{"formula": "tetragonal CH5B9Br5Cs", "sg": "P4/nmm", "xc": "r²SCAN+rVV10", "rms vibrational amplitude of cesium along a single axis at T = 0 K [angstrom]": 0.057, "rms vibrational amplitude of boron along a single axis at T = 0 K [angstrom]": 0.063, "rms vibrational amplitude of carbon along a single axis at T = 0 K [angstrom]": 0.065, "rms vibrational amplitude of hydrogen along a single axis at T = 0 K [angstrom]": 0.140, "rms vibrational amplitude of bromine along a single axis at T = 0 K [angstrom]": 0.057}
{"formula": "orthorhombic Ba3SSe2", "sg": "Immm", "xc": "r²SCAN+rVV10", "rms vibrational amplitude of barium along a single axis at T = 0 K [angstrom]": 0.040, "rms vibrational amplitude of selenium along a single axis at T = 0 K [angstrom]": 0.046, "rms vibrational amplitude of sulfur along a single axis at T = 0 K [angstrom]": 0.058}
{"formula": "tetragonal ordered CuGa0.5Al0.5Se2", "sg": "I-4", "xc": "r2SCAN meta-GGA", "rms vibrational amplitude of copper along a single axis at T = 0 K [angstrom]": 0.053, "rms vibrational amplitude of gallium along a single axis at T = 0 K [angstrom]": 0.044, "rms vibrational amplitude of aluminum along a single axis at T = 0 K [angstrom]": 0.052, "rms vibrational amplitude of selenium along a single axis at T = 0 K [angstrom]": 0.042}
{"formula": "orthorhombic Dy3GaS6", "sg": "Cmc21", "xc": "r2SCAN meta-GGA", "rms vibrational amplitude of dysprosium along a single axis at T = 0 K [angstrom]": 0.035, "rms vibrational amplitude of gallium along a single axis at T = 0 K [angstrom]": 0.043, "rms vibrational amplitude of sulfur along a single axis at T = 0 K [angstrom]": 0.050}
{"formula": "ZnPd2PtO6", "sg": "Cmmm", "xc": "r2SCAN meta-GGA", "rms vibrational amplitude of zinc along a single axis at T = 0 K [angstrom]": 0.047, "rms vibrational amplitude of palladium along a single axis at T = 0 K [angstrom]": 0.029, "rms vibrational amplitude of platinum along a single axis at T = 0 K [angstrom]": 0.026, "rms vibrational amplitude of oxygen along a single axis at T = 0 K [angstrom]": 0.051}
{"formula": "monoclinic Bi2O9Se3", "sg": "P21/c", "xc": "r2SCAN meta-GGA", "rms vibrational amplitude of bismuth along a single axis at T = 0 K [angstrom]": 0.035, "rms vibrational amplitude of selenium along a single axis at T = 0 K [angstrom]": 0.041, "rms vibrational amplitude of oxygen along a single axis at T = 0 K [angstrom]": 0.066}
{"formula": "Cs2NaErF6", "sg": "Fm-3m", "xc": "r2SCAN meta-GGA", "rms vibrational amplitude of cesium along a single axis at T = 0 K [angstrom]": 0.045, "rms vibrational amplitude of sodium along a single axis at T = 0 K [angstrom]": 0.065, "rms vibrational amplitude of erbium along a single axis at T = 0 K [angstrom]": 0.034, "rms vibrational amplitude of fluorine along a single axis at T = 0 K [angstrom]": 0.072}
{"formula": "monoclinic FO2RbS", "sg": "P21/m", "xc": "r2SCAN meta-GGA", "rms vibrational amplitude of rubidium along a single axis at T = 0 K [angstrom]": 0.056, "rms vibrational amplitude of sulfur along a single axis at T = 0 K [angstrom]": 0.060, "rms vibrational amplitude of oxygen along a single axis at T = 0 K [angstrom]": 0.081, "rms vibrational amplitude of fluorine along a single axis at T = 0 K [angstrom]": 0.088}
{"formula": "cubic Ba2IrNiO6", "sg": "Fm-3m", "xc": "r²SCAN+U", "rms vibrational amplitude of barium along a single axis at T = 0 K [angstrom]": 0.034, "rms vibrational amplitude of nickel along a single axis at T = 0 K [angstrom]": 0.040, "rms vibrational amplitude of iridium along a single axis at T = 0 K [angstrom]": 0.025, "rms vibrational amplitude of oxygen along a single axis at T = 0 K [angstrom]": 0.058}
{"formula": "monoclinic GeO6Ta2", "sg": "Cc", "xc": "r2SCAN meta-GGA", "rms vibrational amplitude of germanium along a single axis at T = 0 K [angstrom]": 0.042, "rms vibrational amplitude of tantalum along a single axis at T = 0 K [angstrom]": 0.027, "rms vibrational amplitude of oxygen along a single axis at T = 0 K [angstrom]": 0.056}
{"formula": "BaPd5", "sg": "P6/mmm", "xc": "r2SCAN meta-GGA", "rms vibrational amplitude of barium along a single axis at T = 0 K [angstrom]": 0.040, "rms vibrational amplitude of palladium along a single axis at T = 0 K [angstrom]": 0.040}
{"formula": "trigonal ordered Mg0.5Zn0.5Te", "sg": "P3m1", "xc": "r²SCAN+rVV10", "rms vibrational amplitude of magnesium along a single axis at T = 0 K [angstrom]": 0.062, "rms vibrational amplitude of zinc along a single axis at T = 0 K [angstrom]": 0.052, "rms vibrational amplitude of tellurium along a single axis at T = 0 K [angstrom]": 0.042}